Crystal	Space group	Theory	Volume of the unit cell [Å³]	Number of formula units Z
Al₄InGaSe₆	Cm, monoclinic	r²SCAN+D3(BJ)	612.3	2